| compound | space group | method | remark | result |
|---|---|---|---|---|
| KNiP3O9 | R3 | HSE06 | - | net magnetic moment 2.00 μB per formula unit |
| cubic TbHoFe₄ | No. 216 | r2SCAN | 4f moments left out | magnetic moment 7.65 μB per formula unit |
| Bi3ScSi6O18 | P3 | r²SCANh | - | total magnetic moment per formula unit 0.00 μB |
| monoclinic HgNO₃ | No. 12 | r²SCAN+rVV10 | - | magnetic moment 0.00 μB per formula unit |
| α-NiMoO₄ | - | r2SCAN | - | net moment 0.00 μB/formula unit |
| rhombohedral Li₂MgTiO₃ | No. 160 | r2SCAN | - | total spin moment per formula unit 0.00 μB |
| orthorhombic Cs₂O₂ | No. 71 | r²SCAN+rVV10 | - | magnetic moment per formula unit 0.00 μB |
| MnTiCl5 | I41/a | r²SCAN+U | the magnetic order is undecided | net magnetic moment per formula unit 4.00 μB |
| monoclinic Hf₄GeSb₇ | No. 6 | r2SCAN | - | total magnetic moment per formula unit 0.00 μB |
| HgS | Pa-3 | PBE | - | net magnetic moment 0.00 μB/formula unit |
| NiZr2S4 | P-3m1 | r2SCAN | - | total magnetic moment per formula unit 0.00 μB |
| orthorhombic TaCr₄NbC₆ | No. 47 | LDA | doubtful; another spin order may be lower | total magnetic moment 4.90 μB/formula unit |